Computed values

## AuHfZr (P4/mmm)
DFT-r2SCAN results
unscreened free-carrier plasma energy ħω_p: 3.53 eV
minimum principal-axis bare plasma energy ħω_p,min: 3.07 eV
energy of the lowest plasmon mode: 13.36 eV
solar absorptance αs (opaque): 43 %
luminous transmittance of a 10 nm thick film: 21 %
hyperbolic bandwidth: 0.00 eV

## AuCu₂Mg₂Sc₂Zn (P-4m2), neutral vacant Cu site (VCu), lattice site 1a (0 0 0), μ_Cu at the Cu-rich limit
DFT-r2SCAN results
formation energy without structural relaxation: 0.65 eV
ΔM_tot: 0.0 μ_B

## γ-ILiO₃, (100) facet, outermost layer Li, subsurface O, from the bulk band edges
DFT-HSE06 results
surface EA: 2.23 eV

## MnIn2F8 (C2/m), at 300 K
r2SCAN+U results
median phonon group velocity (heat-carrying modes, minimum-κ direction): 1.6 km/s
κ-weighted median phonon lifetime for transport along the least conductive direction: 3.9 ps

## AgAlS₄Zn₂ (I-42m)
GW (G₀W₀@r2SCAN) results
calculated minimum direct band gap: 3.39 eV
Z_VBM: 0.78
renormalisation factor Z at the conduction-band minimum: 0.81
calculated energy gap including spin-orbit interaction: 3.39 eV
calculated lowest direct energy gap with spin–orbit effects: 3.39 eV

## AlW2Ti (Imm2)
MACE-MPA-0 (machine-learned potential) results
largest normal-mode wavenumber at the simulation cell's Brillouin-zone center: 303.2 1/cm

## CS₂Sc₄Se (P2/m)
DFT-r2SCAN results
⟨q_Bader⟩(Sc): 1.68 e
⟨q_Bader⟩(C): -2.28 e
⟨q_Bader⟩(Se): -1.43 e
⟨q_Bader⟩(S): -1.51 e

## CuLa₂Pt (Amm2), (100) in-plane biaxial strain of -3.6%
DFT-HSE06 results
remark: without LO-TO splitting
highest-frequency Γ mode without LO–TO splitting: 151 1/cm

## Cd₂N₄SiSn (I-4)
DFT (LDA) results
frequency of the lowest Γ-point optical mode (negative values denote imaginary frequencies): 116.7 1/cm

## Ba2Ag3Zn2 (Cmcm)
DFT-r2SCAN results
Ba 5d PDOS at EF (states/eV/Ba atom): 0.86
Ag 4d PDOS at EF (states/eV/Ag atom): 0.029
Zn 3d PDOS at EF (states/eV/Zn atom): 0.005

## Cr₂MnO₈Sb (Cmmm)
r2SCAN+U results
magnetic polarization J: 0.19 T
DOS spin polarization at EF: 100 %

## amorphous TeO2, Al on Te's site
DFT-HSE06 results
remark: this method failed its lab check; a learned potential made the glass; the carrier often lies away from the defect
standard deviation over sites of the 0/-1 transition level above the valence band edge: 0.28 eV

## CaF₂ (Fm-3m), La substitutional on Ca (LaCa)
DFT-HSE06 results
remark: shallow levels aren't counted
highest stable charge state: 1 e

## FeMn₄V₅ (P4/mmm)
DFT-r2SCAN results
vanadium 3d occupation number per atom: 3.9
occupied V 3d band center relative to the Fermi level: -2.00 eV
manganese 3d occupation number per atom: 5.8
occupied Mn 3d band center relative to the Fermi level: -2.51 eV
iron 3d occupation number per atom: 6.7
occupied Fe 3d band center relative to the Fermi level: -3.16 eV

## Cl₇Cs₂Cu₂Tl (I4/mmm)
r2SCAN+rVV10 results
net magnetic moment μ: 0.00 Bohr magnetons per atom

## AgLaNi (Cmcm)
DFT-r2SCAN results
reflectivity for light of wavelength 450 nm: 50 %
reflectivity for light of wavelength 550 nm: 53 %
reflectivity for light of wavelength 633 nm: 52 %
reflectivity for light of wavelength 650 nm: 53 %